First-principles data

| Crystal | Symmetry | Method | Volume per atom [Å³ per atom] |
|---|---|---|---|
| RbHgF4 | Cmmm | HSE06 hybrid DFT | 18.9 |
| rhombohedral Y2ScInN4 (yttrium scandium indium nitride) | R-3m, #166 | PET-OMat-S (machine-learned potential) | 13.5 |